Calculated properties

Within SevenNet-0 (machine-learned potential), Pb<sub>4</sub>Sn<sub>3</sub>Se<sub>7</sub> (R3m) is found to have a mean atomic volume of 29.1 Å3/atom. BaSr2Ag2 (P21/m) was studied in DFT-r2SCAN, where its mean atomic volume equals 38.7 Å3/atom. Within DFT-r2SCAN, Ce3Ag4Sn4 (Immm) is found to have a mean atomic volume of 24.8 Å3/atom. Within DFT-r2SCAN, Ba<sub>7</sub>I<sub>2</sub>F<sub>12</sub> (P-6) is found to have a mean atomic volume of 20.8 Å3/atom. Within DFT-r2SCAN, Lu<sub>4</sub>AsTe<sub>3</sub> (Cmmm) is found to have a mean atomic volume of 26.5 Å3/atom. Within DFT-r2SCAN, AgPtO<sub>3</sub> (Fd-3m) is found to have a mean atomic volume of 12.6 Å3/atom. Cr2Fe (P-3m1) was studied in MEAM (force field), where its mean atomic volume equals 11.9 Å3/atom. Within DFT-r2SCAN, a random solid solution of RhIn<sub>0.75</sub>Mn<sub>0.25</sub> (Pm-3m) is found to have a mean atomic volume of 15.9 Å3/atom. Within PET-OMat-S (machine-learned potential), NiMo (Pm-3m) is found to have a mean atomic volume of 13.4 Å3/atom. CdAl7 (Fm-3m) was studied in BLYP, where its mean atomic volume equals 18.9 Å3/atom. Within LDA+U, sodium dititanate (C2/m) is found to have a mean atomic volume of 13.1 Å3/atom. MgZn<sub>4</sub>Se<sub>5</sub> (P3m1) was studied in DFT-HSE06, where its mean atomic volume equals 23.8 Å3/atom. TlInS (Cmcm) (ε<sub>biax</sub> = -0.8% in the (001) plane) was studied in DFT (LDA), where its mean atomic volume equals 25.3 Å3/atom. In3Te (Pnma) was studied in DFT-PBEsol, where its mean atomic volume equals 27.8 Å3/atom. Ir<sub>2</sub>Si (Pnma) was studied in DFT-r2SCAN, where its mean atomic volume equals 13.4 Å3/atom. Within PET-OMat-S (machine-learned potential), Co<sub>2</sub>PdNi<sub>2</sub> (C2/m) is found to have a mean atomic volume of 11.8 Å3/atom. YCu<sub>6</sub>O<sub>8</sub>Br (Fm-3m) was studied in DFT-r2SCAN, where its mean atomic volume equals 12.2 Å3/atom. Within DFT-r2SCAN, chalcopyrite lithium indium selenide (I-42d) is found to have a mean atomic volume of 26.3 Å3/atom. LiNbN<sub>2</sub> (I-42d) was studied in DFT-r2SCAN, where its mean atomic volume equals 13.1 Å3/atom. VNiRuGa (F-43m) was studied in DFT-r2SCAN, where its mean atomic volume equals 12.8 Å3/atom. Ca<sub>4</sub>ZnFe<sub>3</sub>Si<sub>8</sub>O<sub>24</sub> (P2) was studied in r2SCAN+U, where its mean atomic volume equals 11.3 Å3/atom. Within DFT-PBEsol, In<sub>4</sub>AgAl<sub>3</sub> (P4/mmm) is found to have a mean atomic volume of 20.7 Å3/atom. K2HfSnTe4 (P2/m, No. 10) was studied in r2SCAN+rVV10, where its mean atomic volume equals 33.7 Å3/atom. Within DFT-r2SCAN, YZn<sub>3</sub>Ga (I4mm) is found to have a mean atomic volume of 17.8 Å3/atom.